r²SCAN shifted to the HSE06 gap run on F6 Na2 Tc1 (space group #164) finished: refractive index at 589 nm (across c) = 1.56, refractive index at 589 nm (along c) = 1.52
r²SCAN shifted to the HSE06 gap run on NaCm(SO4)2 (space group #2) finished: refractive index at 589 nm (at 17° from c) = 1.64, refractive index at 589 nm (at 10° from b) = 1.65, refractive index at 589 nm (at 13° from a) = 1.68
r²SCAN+U shifted to the HSE06 gap run on Ag3 Mn1 O8 P2 (space group #2) finished: refractive index at 589 nm (at 55° from c) = 1.94, refractive index at 589 nm (at 21° from a) = 2.11, refractive index at 589 nm (at 36° from c) = 2.13
r²SCAN shifted to the HSE06 gap run on TlAgIrF6 (space group C2) finished: refractive index at 589 nm (nearly perpendicular to the ab plane) = 1.64, refractive index at 589 nm (at 9° from a) = 2.15, refractive index at 589 nm (along b) = 2.34
r²SCAN shifted to the HSE06 gap + spin-orbit coupling run on Li2(OH)I (space group Pnma) finished: refractive index at 589 nm (along a) = 1.70, refractive index at 589 nm (along b) = 1.69, refractive index at 589 nm (along c) = 1.74
r²SCAN+rVV10 shifted to the HSE06 gap run on C14H13IN2PdS (space group #2) finished: refractive index at 589 nm (at 26° from a) = 1.73, refractive index at 589 nm (at 25° from b) = 2.37, refractive index at 589 nm (at 42° from c) = 2.96
r²SCAN+rVV10 shifted to the HSE06 gap run on KPb2SbCl8 (space group P2/m) finished: refractive index at 589 nm (at 34° from c) = 2.09, refractive index at 589 nm (along b) = 2.10, refractive index at 589 nm (at 35° from a) = 2.15
r²SCAN shifted to the HSE06 gap run on Ba1 O8 P2 Zr1 (space group #147) finished: refractive index at 589 nm (across c) = 1.70, refractive index at 589 nm (along c) = 1.73
r²SCAN+rVV10 shifted to the HSE06 gap run on Au1 Na1 Te3 U1 (space group #63) finished: refractive index at 589 nm (along a) = 3.70, refractive index at 589 nm (along b) = 3.50, refractive index at 589 nm (along c) = 3.07
r²SCAN+U+rVV10 shifted to the HSE06 gap run on C6H24Ba2N2NiO24 (space group #2) finished: refractive index at 589 nm (at 55° from a) = 1.49, refractive index at 589 nm (at 4° from c) = 1.63, refractive index at 589 nm (at 40° from a) = 1.67
r²SCAN+rVV10 shifted to the HSE06 gap run on Na3PrNd2Te6 (space group C2/m) finished: refractive index at 589 nm (perpendicular to the ab plane) = 2.84, refractive index at 589 nm (along b) = 3.16, refractive index at 589 nm (along a) = 3.16
r²SCAN+rVV10 shifted to the HSE06 gap run on C20H32CoN6O12 (space group #2) finished: refractive index at 589 nm (at 32° from c) = 1.51, refractive index at 589 nm (at 32° from b) = 1.82, refractive index at 589 nm (at 53° from a) = 2.07
r²SCAN+rVV10 shifted to the HSE06 gap run on Er1 S2 Tl1 (space group #166) finished: refractive index at 589 nm (across c) = 2.74, refractive index at 589 nm (along c) = 2.86
r²SCAN shifted to the HSE06 gap run on FePS (space group P21/c) finished: refractive index at 589 nm (along b) = 4.06, refractive index at 589 nm (at 10° from c) = 4.95, refractive index at 589 nm (nearly perpendicular to the bc plane) = 5.08
r²SCAN+rVV10 shifted to the HSE06 gap run on C17H18N2O2 (space group #2) finished: refractive index at 589 nm (at 32° from c) = 1.68, refractive index at 589 nm (at 34° from b) = 1.75, refractive index at 589 nm (at 33° from a) = 2.26
r²SCAN+rVV10 shifted to the HSE06 gap run on S4 Sn3 Sr1 (space group #6) finished: refractive index at 589 nm (at 27° from a) = 3.69, refractive index at 589 nm (at 29° from c) = 3.93, refractive index at 589 nm (along b) = 4.47
r²SCAN shifted to the HSE06 gap run on O6 Ru1 Sb1 Sn1 (space group #102) finished: refractive index at 589 nm (across c) = 2.32, refractive index at 589 nm (along c) = 2.70
r²SCAN shifted to the HSE06 gap run on As1 Be1 F1 Sr1 (space group #129) finished: refractive index at 589 nm (across c) = 2.84, refractive index at 589 nm (along c) = 2.47
r²SCAN shifted to the HSE06 gap run on Bi2 O5 S1 (space group #1) finished: refractive index at 589 nm (at 46° from c) = 2.21, refractive index at 589 nm (at 34° from b) = 2.31, refractive index at 589 nm (at 45° from a) = 2.36
r²SCAN+rVV10 shifted to the HSE06 gap run on C14H10CoN8O2 (space group #12) finished: refractive index at 589 nm (at 17° from a) = 1.70, refractive index at 589 nm (along b) = 1.74, refractive index at 589 nm (at 36° from c) = 1.79
r²SCAN shifted to the HSE06 gap run on F6 O4 S1 Te2 (space group #19) finished: refractive index at 589 nm (along a) = 1.65, refractive index at 589 nm (along b) = 1.70, refractive index at 589 nm (along c) = 1.72
r²SCAN+rVV10 shifted to the HSE06 gap run on Bi2 Br6 Cl3 Cs3 (space group #164) finished: refractive index at 589 nm (across c) = 2.12, refractive index at 589 nm (along c) = 2.10
r²SCAN shifted to the HSE06 gap run on F9 K3 Li2 Pb1 (space group #164) finished: refractive index at 589 nm (across c) = 1.48, refractive index at 589 nm (along c) = 1.51
r²SCAN+rVV10 shifted to the HSE06 gap run on Br3 Cs3 F1 (space group #12) finished: refractive index at 589 nm (perpendicular to the bc plane) = 1.64, refractive index at 589 nm (along b) = 1.89, refractive index at 589 nm (along c) = 2.27